Calculated properties

* LiTlNpSe3 in Cmcm: r2SCAN+rVV10 energy above the convex hull 16 meV atom⁻¹, E_coh 4.12 eV atom⁻¹, density 7.19 g/cc
* Ge3Sn8C in P3m1, +3% (0001) biaxial strain: r²SCAN a-axis length 4.452 Å, lattice constant c 21.09 Å, density 5.411 g/cc, ⟨dNN⟩ 2.587 Å, minimum first-shell distance around Sn 2.632 Å, maximum distance from Sn to its first-shell neighbors 2.842 Å
* C8H7BrN4 in Pca21: r2SCAN+rVV10 bromine electric field gradient (Vzz) 73.5 ×10²¹ V/m², asymmetry parameter of the electric field gradient at Br 0.11, Br NQCC (absolute value) 549 MHz, highest Br NQR frequency 275 MHz
* MgSb in Pbca: r2SCAN+rVV10 Pugh's ductility index (B/G) 2.02, compressional wave velocity 4.09 km s⁻¹, shear wave velocity 2.23 km s⁻¹, mean sound velocity vm 2.49 km s⁻¹, Debye temperature (ΘD) 248 K, κ_min 0.53 W/mK
* Cd2Hg2ZnSe3S2 in Cm, -1% (100) biaxial strain: PBEsol volume per atom 25.5 Å³ per atom
* Ba7Pd4Pt in Cm: r²SCAN enthalpy of formation -0.54 eV atom⁻¹
* As2Se2S in C2/m, Se_As defect, on the 4i (0.11, 0, 0.42) site: r2SCAN+rVV10 with HSE06 band edges zero-phonon line energy E_ZPL for capture of an electron by the defect with charge -2 0.57 eV, relaxation energy E_rel (electron capture, initial charge -2) 0.36 eV, mean phonon energy Eph for capture of an electron by the -2 charge state 18 meV, S (Huang–Rhys, lower bound) for e⁻ capture at q = -2 19.9, classical ΔEb for nonradiative electron capture at charge -2 0.03 eV
* VCrB3 in Cmcm, (131)-oriented surface, B-terminated, with CrB2 beneath: r²SCAN local magnetic moment of the topmost Cr atoms 1.91 Bohr magnetons
* Ag3In4O8 in P2/m: r²SCAN density 6.51 g/cc, energy relative to competing phases 109 meV atom⁻¹, density of states at the Fermi energy 0.45 per eV per atom
* Mg3Rh4Si in I4/mmm: r²SCAN modulus of rigidity 84.9 GPa, Young's modulus of elasticity 216 GPa, Poisson's coefficient ν 0.27, density 7.66 g/cc, modulus of hydrostatic compression 157 GPa, elastic anisotropy index Aᵁ 0.02
* LiI(100)/CsF(100) heterostructure, lattice match 2: r2SCAN+rVV10 with HSE06 band edges valence band offset ΔEv (positive if lower in CsF) 1.76 eV, conduction band offset ΔEc (positive if lower in CsF) -0.618 eV
* KLi5F6 in C2/m: LDA effective mass of electrons 0.75 m_e
* ThTi6N2 in P1: r²SCAN volume per atom 15.5 Å³ per atom
* C8H8NO9Pr in P-1: r2SCAN+rVV10 hole effective mass at 21° from [1−10] 5.4 m_e, hole effective mass at 13° from [110] 32 m_e
* RbCrSbCl6 in C2: HSE06 highest Cr on-site moment magnitude within atom-centered spheres 3.45 Bohr magnetons
* Al2HfO5 in Cmcm, S_i defect: r2SCAN, against HSE06's band edges donor level below the CBM 3.46 eV, acceptor ionization energy 3.35 eV, energy separation between the deepest defect level and the nearest band edge 3.35 eV
* ZrSnSe4 in Imm2: optB86b-vdW volume per atom 26.1 Å³ per atom
* Sb2Se2Te in R3m: LC-ωPBE calculated direct gap Eg,dir 4.475 eV
* Ba2SbI in R-3m: HSE06 calculated bandgap energy 1.53 eV
* MnGa2MoO8 in Cmmm: r2SCAN+U dE_g/dP 2.5 meV/GPa, calculated band-gap deformation potential dE_g/d ln V -0.47 eV, calculated V(∂Eg^dir/∂V) -0.47 eV, d ln μ/d ln V of the magnetic moment μ 0.41, modulus of hydrostatic compression 189 GPa
* AgGeSeS2 in C2/m, -1.5% (001) biaxial strain: r2SCAN+D3(BJ) volume per atom 22.7 Å³ per atom
* ZrAuAl in P63/mmc: HSEsol (remark: without LO-TO splitting) highest Γ-point phonon frequency 344 cm^-1
* La6OsCl10 in P-1: r2SCAN+rVV10 mean La Bader volume 23.3 Å^3, mean Os Bader volume 36.4 Å^3, mean Cl Bader volume 31.8 Å^3
* sinoite (Si2N2O), H_i–N_O: PBE0 E(1+/0) - E_VBM 0.40 eV, E(0/2-) - E_VBM 5.91 eV
* HfS2, Cl substituting for S in a sheet, 1 in 24: PBEsol energy of substitution -0.33 eV
* Sr3As4S9 in Pna21: r²SCAN energy spacing of the two uppermost valence bands 0.00 eV
* Cs2AgVS4 in Fddd: r2SCAN+rVV10 S NQCC (absolute value) 6.49 MHz, highest S NQR frequency 3.68 MHz
* BaY2S4 in Pnma, 2p3/2 core orbital of sulfur: HSE06 core-level binding energy referenced to the VBM 159.52 eV
* cubic CdTe: r²SCAN (remark: signs depend on the cell's orientation) SHG coefficient d14 69.5 pm/V
* Pt2AuTe3 in P-3m1, (0001) surface, 5.1 Å film: r2SCAN+SOC (remark: doubtful: it includes the strain energy of another functional's geometry) surface energy γ 0.25 J m-2
* Ba2CaY2C3 in P-1: r²SCAN magnetization M 0.00 μB/atom
* WMoSeS3 in P3m1: HSE06 + spin-orbit coupling S_undoped(600 K) -206 uV/K, S_undoped(900 K) -131 uV/K